DFT results

| Crystal | Symmetry | Case | Theory | Remark | Formation energy [eV/atom] | expt. |
|---|---|---|---|---|---|---|
| SrCa<sub>3</sub>Cu | No. 221 | - | DFT-r2SCAN | - | 0.0 | - |
| Sn2Ge3S2Se3 | R3m | - | DFT-r2SCAN | - | -0.3 | - |
| Nb3Se | Pm-3n | - | DFT-PBEsol | - | -0.3 | - |
| Y3NiRh2 | P-3m1 | - | DFT-r2SCAN | - | -0.7 | - |
| Fr<sub>2</sub>NiI<sub>4</sub> | No. 11 | - | r²SCAN+U+rVV10 | - | -1.1 | - |
| Sc<sub>3</sub>O<sub>2</sub>N | No. 71 | - | DFT-r2SCAN | - | -2.9 | - |
| ZrTiPd<sub>2</sub>Cu<sub>2</sub>Al<sub>2</sub> | No. 115 | - | DFT-HSE06 | doubtful: it includes the strain energy of another functional's geometry | -0.7 | - |
| LaLuScCu3 | I4/mmm | - | DFT-PBEsol | - | -0.2 | - |
| four-layer hexagonal BaRuO<sub>3</sub> | - | - | DFT-r2SCAN | - | -2.0 | - |
| ThOTe | No. 129 | - | DFT-HSE06 | it relaxed far from the starting structure | -2.8 | - |
| Ti4NbCo | P4/mmm | - | DFT (LDA) | doubtful: it includes the strain energy of another functional's geometry | -0.1 | - |
| Pb<sub>2</sub>Sn<sub>3</sub>HgTe<sub>6</sub> | No. 12 | - | PET-MAD-S 1.6 (machine-learned potential) | - | -0.3 | - |
| BaIrO<sub>5</sub> | No. 2 | - | DFT-r2SCAN | - | -1.3 | - |
| LaNiScS<sub>3</sub> | No. 11 | - | DFT-r2SCAN | - | -1.9 | - |
| 413 MAX phase AlTi<sub>4</sub>N<sub>3</sub> | - | - | DFT-r2SCAN | - | -1.6 | - |
| Hf<sub>4</sub>AuC<sub>2</sub> | No. 63 | - | DFT-r2SCAN | - | -0.8 | - |
| Pt<sub>2</sub>Co<sub>2</sub>GeSi<sub>3</sub> | No. 6 | - | DFT (LDA) | - | -0.7 | - |
| CdZn<sub>2</sub>Te<sub>3</sub> | No. 9 | - | DFT-r2SCAN | - | -0.6 | - |
| rock-salt RbBr | - | on the r2SCAN+rVV10 structure | RPA | - | -2.0 | formation enthalpy = -389.2 kJ/mol (298 K) |
| Sc5O7 | C2/m | - | DFT-r2SCAN | - | -3.7 | - |
| HfZrTi | No. 194 | - | DFT-r2SCAN | - | 0.0 | - |
| Co<sub>3</sub>Ge | No. 194 | - | DFT-r2SCAN | - | 0.1 | - |
| Sc<sub>3</sub>InN<sub>2</sub> | No. 194 | - | DFT-HSE06 | - | -1.6 | - |
| Nb<sub>4</sub>P<sub>5</sub> | No. 87 | - | r²SCAN-L | doubtful: it includes the strain energy of another functional's geometry | -0.7 | - |